DFT results

| Formula | Space group | Theory | Remark | Result |
|---|---|---|---|---|
| FeRhAu | P4/nmm | r2SCAN | doubtful: it relaxed to a cell whose proportions differ from the given one's by over 8%; another spin order may be lower | total spin moment 4.29 μB/formula unit |
| Ba3TiCr2O9 | P6_3/mmc | PBE+U | - | total magnetic moment 0.00 μB/formula unit |
| HfTe6Cl6 | Pbcm | r2SCAN+rVV10 | - | magnetic moment 0.00 μB/formula unit |
| Cs2Cd3S4 | Ibam | r2SCAN | - | net magnetic moment 0.00 μB/formula unit |
| RbBaBr3 | R3c | r2SCAN+rVV10 | - | magnetic moment 0.00 μB/formula unit |
| V2NbSe4Te2 | P-6m2 | LDA | doubtful: the smearing may have much effect on the result; another spin order may be lower | magnetic moment 0.96 μB/formula unit |
| Ce2Ir3PdSi4 | P-4m2 | PBEsol | doubtful; another spin order may be lower | net moment per formula unit 0.70 μB |
| Cs2Cu2TiSe4 | P4_2/mcm | r2SCAN+rVV10 | - | total magnetic moment per formula unit 0.00 μB |
| Li2NiO3 | C2/m | r2SCAN+U | - | total magnetic moment 0.00 μB per formula unit |
| KTeSe | P4_12_12 | r2SCAN+rVV10 | - | magnetic moment per formula unit 0.00 μB |
| Mg3(O2)4 | R-3m | r2SCAN | the magnetic order is undecided | magnetic moment 0.02 μB/formula unit |
| U2NBiTe2 | P-4m2 | PBEsol+SOC | another spin order may be lower | total magnetic moment 4.00 μB/formula unit |
| Zr2WO7 | P-1 | PBE | - | net magnetic moment per formula unit 0.00 μB |
| FeCoCu2Be3 | I4mm | r2SCAN | the magnetic order is undecided | total spin moment per formula unit 0.00 μB |
| Tl3CaMn2Cl9 | P-3m1 | r2SCAN+U+rVV10 | - | total spin moment 0.00 μB/formula unit |
| Rb3Tl5 | C2/c | r2SCAN+rVV10 | - | magnetic moment per formula unit 0.00 μB |